r2SCAN predicts that Co3Pt (Pmmn) has an optical absorption per unit volume of a small spherical particle in water between 400 and 700 nm of 10 μm²/μm³ and an optical absorption per unit volume of a small spherical particle in water between 700 and 1350 nm of 3.4 μm²/μm³. r2SCAN predicts that SrAu5Sb2 (Immm) has a V/N of 23 Å^3/atom. r2SCAN gives Mg2Ir3Sn (P-3m1) a density of states at the Fermi level with spin-orbit coupling of 0.19 per eV per atom. r2SCAN gives La2Pd3Al4Si (P-4m2) a V/N of 20 Å^3/atom. r2SCAN gives Ca4AuIn (C2/c) an average QTAIM atomic volume of Ca of 19.5 Å^3, an average QTAIM atomic volume of Au of 48.9 Å^3 and an average QTAIM atomic volume of In of 70.3 Å^3. r2SCAN predicts that Ca2SF2 (P-3m1) (at a temperature of 300 K) has a cubic force at classical thermal amplitudes (% of harmonic) of 19, a 4ph percentage of the scattering rate of heat-carrying modes of 12 and a percent of lattice heat conduction due to interband phonon tunneling of 5. HSE06 predicts that CaNb2O6 (P-31m) has a calculated min. direct gap of 5.17 eV and a calculated energy gap including spin-orbit interaction of 5.17 eV. r²SCAN+rVV10 predicts that Ba(SCN)Cl·H2O (Pnma) has a square root of the a-axis mean-square displacement of Ba at 298 K of 0.114 Å, a u_rms(Ba) along b at 298 K of 0.112 Å, a square root of the c-axis mean-square displacement (MSD) of Ba at 298 K of 0.126 Å, a square root of the a-axis mean-square displacement of C at 298 K of 0.122 Å, a u_rms(C) along b at 298 K of 0.123 Å and a square root of the c-axis mean-square displacement (MSD) of C at 298 K of 0.142 Å. HSE06 gives C20H28CuNa2O26 (C2/m) a calculated min. direct gap of 3.57 eV. r2SCAN predicts that K2SrVB5O12 (P2_1) has an average QTAIM atomic volume of K of 20.4 Å^3, an average QTAIM atomic volume of Sr of 16.8 Å^3, an average QTAIM atomic volume of V of 7.9 Å^3, an average QTAIM atomic volume of B of 1.4 Å^3 and an average QTAIM atomic volume of O of 16.5 Å^3. HSE06 gives the Ge_{Sb} defect in GeSb2Te4 (R3m) (Wyckoff site 3a, x = 0, y = 0, z = 0.57) an acceptor ionization energy (-/0) of 0.00 eV and an E_c − ε(-/0) of 0.40 eV. PBEsol gives CaNi4Al (Cmmm) a bulk modulus of 134 GPa. r²SCAN with HSE06 band edges predicts that the palladium monogermanide–cadmium telluride (110) interface (remark: this method failed a lab check: a barrier's change between two contacts on one III–V crystal; this method failed a lab check: a barrier's change between two nitrides or other such compounds on Si or Ge) has an n-SBH of 0.164 eV and a p-SBH of 1.08 eV. HSE06 gives Bi2FeTiO6 (P1) a largest magnitude of the magnetisation integrated over one Fe-centred atomic sphere of 3.39 μ_B. r2SCAN predicts that SrYZn4 (P6/mmm) has an elastic modulus c11 of 116 GPa, an elastic modulus c12 of 37.9 GPa, an elastic modulus c13 of 21.5 GPa, an elastic modulus c33 of 85.2 GPa and an elastic modulus c44 of 17.7 GPa. r²SCAN with HSE06 band edges gives the V_{O} defect in Ba3Ti2O7 (Fmm2) (4a position (0, 0, 0.51), optimal growth conditions for forming this defect) (remark: further charges may be stable) a formation energy at the VBM for charge state +2 of -6.66 eV.